Compound; Space group; Method; Remark; Result
Ba3SrO4; #65; rigid-ion Morse (force field); -; "cell volume 317.3 Å³; number of formula units Z 2"
La4MgSi3O13; P63; DFT-r2SCAN; -; "volume of the conventional unit cell 553.6 Å³; number of atoms in the cell 42"
Y2NbCo2; Immm; DFT-r2SCAN; -; "conventional cell volume 194.6 Å³; number of formula units Z 2"
1T-hafnium diselenide; #164; DFT (LDA); -; "unit cell volume 69.42 Å³; number of formula units Z 1"
K2PbPuCl8; #47; r²SCAN+rVV10; -; "unit cell volume 336.2 Å³; number of atoms in the cell 12"
MgInBi; #216; DFT-HSE06; -; "cell volume V 351.5 Å³; number of formula units Z 4"
Ta2NbN3; #189; MACE-MPA-0 (machine-learned potential); -; conventional cell volume (Z = 1) 67.25 Å³
TcSi2; #139; DFT-r2SCAN; -; "conventional cell volume 77.40 Å³; number of formula units Z 2"
Ti4ZrN4; I4/m; DFT-PBEsol; -; "cell volume 195.1 Å³; number of formula units Z 2"
TaMo3; #65; DFT (LDA); -; "volume of the conventional unit cell 123.9 Å³; number of atoms in the cell 8"
In2WN4; P4122; r²SCAN+rVV10; -; unit-cell volume (Z = 4) 363.7 Å³
SrPt2GaAl; I-4m2; OFR2; -; "conventional cell volume 196.1 Å³; number of formula units Z 2"
Mn4CoNi5; P4/mmm; PET-OMat-S (machine-learned potential); doubtful: it relaxed to a cell whose proportions differ from the given one's by over 8%; "cell volume V 119.4 Å³; number of formula units Z 1; volume per atom 11.94 Å³"
SnPtS3Te; Pm; rVV10; -; "unit-cell volume 141.9 Å³; number of atoms in the cell 6"
WGeSi; Cmcm; PET-OMat-S (machine-learned potential); -; cell volume (Z = 4) 174.3 Å³
TiCuAl6; Fm-3m; DFT-r2SCAN; -; "unit-cell volume 483.7 Å³; number of atoms in the cell 32; volume per atom 15.12 Å³"